First-principles data

Ni2P3O10 [P21/m] by r²SCAN+U -> conventional cell volume 339.0 Å³, number of formula units Z 2
Ir<sub>2</sub>GaAs [P-6m2] by PBE -> conventional cell volume (4 atoms) 66.70 Å³